Simulation summary

We ran a learned potential, harmonic, at constant volume, on a structure that the potential relaxed and DFT didn't on Lu5YCu4 [P4/mmm] (element: Y) and found that its harmonic heat capacity at 298 K by a learned potential is 244 J/(mol K).
We ran DFT (PBEsol) on rock-salt TiC [Fm-3m] (at 3 GPa) and found that its mean linear thermal expansion coefficient at 300 K is 5.110 10⁻⁶/K, its mean Grüneisen parameter at 300 K is 1.512, its heat capacity at constant pressure at 300 K is 33.76 J/(mol K) and its entropy at 298.15 K is 23.50 J/(mol K). Experimentally, TiC (Fm-3m) at ambient pressure has a heat capacity of 8.08 cal/(mol K) (298.15 K, low-temperature calorimetry) and a standard entropy of 24.2 J/(mol K) (298.15 K). Experimentally, TiC (cubic, Fm-3m) at ambient pressure has a linear thermal expansion coefficient of 7.2 10⁻⁶/K (ceramic, approximate).